Within DFT-PBEsol, In2AlGaO6 [R3] is found to have a cell volume (hexagonal axes, 30 atoms) of 326.7 Å³. Ta3MoSiP3 [Amm2] was studied in DFT-r2SCAN, where its volume of the unit cell (Z = 2) equals 250.2 Å³ and its volume per atom equals 15.64 Å³. Within DFT-r2SCAN, Cu2MnGeS4 [Pmn2_1, orthorhombic] is found to have a cell volume of 304.3 Å³ and a number of atoms in the cell of 16. PtGeTe [P2_13, cubic] was studied in DFT-r2SCAN, where its unit cell volume equals 249.6 Å³, its number of atoms in the cell equals 12 and its volume per atom equals 20.80 Å³. Ag3PS4 [Pmn21] was studied in DFT-PBEsol, where its unit cell volume equals 329.9 Å³ and its number of atoms in the cell equals 16. Ba2AgAuAs2 [P-6m2, hexagonal] was studied in OFR2, where its conventional cell volume equals 160.5 Å³ and its number of formula units Z equals 1. Within r2SCAN+D4, Cd2HgTe3 [P3m1] is found to have a unit cell volume of 209.6 Å³, a number of atoms in the cell of 6 and a volume per atom of 34.94 Å³. MgLaPd2 [R-3m, rhombohedral] was studied in r2SCAN+SOC, where its unit cell volume (hexagonal axes, 12 atoms) equals 261.2 Å³ and its volume per atom equals 21.77 Å³. cubic diamond (C) was studied in r2SCAN-L, where its volume of the unit cell equals 45.28 Å³ and its number of atoms in the cell equals 8. Within DFT-r2SCAN, Ti4CoIr [I41/amd] is found to have a volume of the conventional unit cell of 359.0 Å³, a number of atoms in the cell of 24 and a volume per atom of 14.96 Å³. Within BEEF-vdW, TiOCl [Pmmn, orthorhombic] is found to have a unit cell volume of 108.5 Å³ and a number of atoms in the cell of 6. Co3Cr5O12 [R3, rhombohedral] was studied in DFT-PBE, where its unit-cell volume (hexagonal axes) equals 561.6 Å³ and its number of formula units Z equals 3. Ti5C4O [R-3m, rhombohedral] was studied in MACE-MPA-0 (machine-learned potential), where its unit cell volume (hexagonal axes) equals 304.5 Å³, its number of formula units Z equals 3 and its volume per atom equals 10.15 Å³. Within EDIP (force field), diamond cubic Si [Fd-3m, cubic] is found to have a unit-cell volume (8 atoms) of 160.1 Å³. CdLa2MnO6 [R-3, rhombohedral] was studied in DFT-HSE06, where its unit cell volume (hexagonal axes, Z = 3) equals 385.8 Å³. Within DFT-PBEsol, InScO3 [C2/m, monoclinic] is found to have a unit cell volume of 252.0 Å³ and a number of atoms in the cell of 20. Within r2SCAN+U+rVV10, Co2ClF3 [C2/m, monoclinic] is found to have a volume of the unit cell (144 atoms) of 2045 Å³. Within r2SCAN+rVV10, KNaHfBr6 [P-31c] is found to have a volume of the unit cell (18 atoms) of 603.9 Å³. Within DFT-r2SCAN, Ta3Ag [Pm-3m, cubic] is found to have a conventional cell volume (4 atoms) of 70.80 Å³. Within r2SCAN+rVV10, K5La3As2S2 [P-3m1, trigonal] is found to have a volume of the conventional unit cell (12 atoms) of 501.4 Å³. Within DFT-PBEsol, CuIrPt2Ni4Al8 [C2/m, monoclinic] is found to have a conventional cell volume (Z = 2) of 410.1 Å³. Within r2SCAN+rVV10, Mg2HfN2 [P-3m1] is found to have a conventional cell volume (Z = 1) of 66.65 Å³. CoAgCu [Imm2] was studied in DFT-PBEsol, where its cell volume V (6 atoms) equals 77.48 Å³. Ga13O2N11 [I-4m2, tetragonal] was studied in DFT-PBEsol, where its unit cell volume equals 606.8 Å³, its number of atoms in the cell equals 52 and its volume per atom equals 11.67 Å³.